DFT results

CaF2 (calcium fluoride) (Fm-3m, cubic), +2% biaxial strain parallel to (111), zero out-of-plane strain
functional: GLLB-SC
hole mass (harmonic mean over directions): 1.366 m_e

Cs2KInI6 (Fm-3m), +2.4% biaxial strain in the (001) plane
functional: GLLB-SC
remark: doubtful
hole mass (harmonic mean over directions): 1.432 m_e

Cs2SnBr5Cl (I4mm)
functional: PBEsol
remark: doubtful
hole mass (harmonic mean over directions): 1.086 m_e

InN2Y (R-3m, rhombohedral)
functional: LDA
hole mass (harmonic mean over directions): 0.424 m_e

CdTe (cadmium telluride), -2.4% (001) biaxial strain
functional: PBEsol
hole mass (harmonic mean over directions): 0.133 m_e
shear modulus (Hill average): 13.56 GPa
Young's modulus (Hill average): 36.94 GPa
energy relative to the unstrained cell: 5.407 meV/atom
mean in-plane stress, positive in tension: -1.032 GPa
expt.: unstrained CdTe (F-43m): shear modulus 14.2 GPa; unstrained CdTe (zincblende, F-43m): hole mass 0.63 m_e (300 K), Young's modulus 37 GPa

GeSiO4 (I-4)
functional: LDA+U
remark: doubtful
hole mass (harmonic mean over directions): 5.545 m_e

Al3PSb2 (I-4m2, tetragonal), +3.38% shear, axes [001] and [100]
functional: PBEsol
hole mass (harmonic mean over directions): 0.212 m_e
energy relative to the unstrained cell: 3.780 meV/atom
shear stress: 1.374 GPa

zinc blende aluminium phosphide
functional: rSCAN
hole mass (harmonic mean over directions): 0.363 m_e

cubic barium fluoride (Fm-3m, cubic), pressure: 7.5 GPa
functional: PBEsol+D3(BJ)
remark: doubtful
hole mass (harmonic mean over directions): 2.847 m_e

1T-hafnium disulphide (P-3m1, trigonal), +1% [1-100] uniaxial strain
functional: PBE+D3(BJ)
hole mass (harmonic mean over directions): 0.662 m_e
energy relative to the unstrained cell: 0.916 meV/atom
uniaxial stress, positive in tension: 1.352 GPa

GaP (gallium(III) phosphide), -1.5% (001) biaxial strain
functional: r²SCAN
hole mass (harmonic mean over directions): 0.228 m_e
energy relative to the unstrained cell: 4.462 meV/atom
mean in-plane stress, positive in tension: -2.364 GPa
expt.: unstrained GaP (F-43m): hole mass 0.5 m_e (mean value)

Cs2Ge2Cl3Br3 (Cm), +0.75% shear strain between [001] and [010]
functional: LDA
remark: doubtful: the gap is so narrow that the bands may be inverted
hole mass (harmonic mean over directions): 0.029 m_e

rock salt barium telluride, +2% (110) biaxial strain
functional: mBJ
hole mass (harmonic mean over directions): 0.482 m_e

zinc-blende CdS (F-43m), -2.25% biaxial strain in the (111) plane, other dimensions held
functional: PBE
hole mass (harmonic mean over directions): 0.303 m_e
energy relative to the unstrained cell: 11.49 meV/atom
mean in-plane stress, positive in tension: -3.099 GPa
expt.: unstrained CdS (P63mc): hole mass 0.8 m_e (300 K)

rock salt strontium selenide (Fm-3m, cubic), +0.75% [001] uniaxial strain
functional: optB86b-vdW
hole mass (harmonic mean over directions): 0.421 m_e
energy relative to the unstrained cell: 0.506 meV/atom
uniaxial stress, positive in tension: 0.753 GPa

Na2O (disodium oxide) (Fm-3m, cubic), -2% [001] uniaxial strain
functional: LAK
remark: doubtful
hole mass (harmonic mean over directions): 1.711 m_e

ordered Sc0.5Al0.5YN2 (Cmmm, orthorhombic)
functional: PBEsol
hole mass (harmonic mean over directions): 0.304 m_e
shear modulus (Hill average): 120.3 GPa
Young's modulus (Hill average): 294.8 GPa
Poisson's ratio (Hill average): 0.226
longitudinal speed of sound in a polycrystal: 8.145 km/s

MgGeN2 (magnesium germanium nitride) (R-3m, rhombohedral), +3% biaxial strain parallel to (0001), zero out-of-plane strain
functional: GLLB-SC
hole mass (harmonic mean over directions): 0.595 m_e

Ta2O5 (tantalum(V) oxide) (Pmmn, orthorhombic), -1.5% (010) biaxial strain
functional: PBE
hole mass (harmonic mean over directions): 2.216 m_e
energy relative to the unstrained cell: 7.912 meV/atom
mean in-plane stress, positive in tension: -6.562 GPa

Al2Ge4O11 (P-1, triclinic)
functional: rev-vdW-DF2
hole mass (harmonic mean over directions): 3.216 m_e

NiCO3 (nickel(II) carbonate) (R-3c, rhombohedral), +2% [11-20] uniaxial strain
functional: PBEsol
remark: doubtful
hole mass (harmonic mean over directions): 2.938 m_e

Hf2O16Si4SnZr (Immm, orthorhombic), -3.6% biaxial strain parallel to (001), zero out-of-plane strain
functional: r2SCAN+D3(BJ)-ATM
hole mass (harmonic mean over directions): 1.524 m_e
energy relative to the unstrained cell: 54.36 meV/atom
mean in-plane stress, positive in tension: -26.20 GPa

RbYTe2 (R-3m)
functional: LDA
hole mass (harmonic mean over directions): 0.300 m_e
shear modulus (Hill average): 19.57 GPa
Young's modulus (Hill average): 49.15 GPa
elastic constant C11: 60.55 GPa
elastic constant C12: 17.08 GPa

ordered Ge0.5Si0.5C (P-4m2, tetragonal), -1% [001] uniaxial strain
functional: PBEsol
hole mass (harmonic mean over directions): 0.416 m_e
shear modulus (Hill average): 167.9 GPa
Young's modulus (Hill average): 396.8 GPa
elastic constant C11: 462.4 GPa
elastic constant C12: 30.78 GPa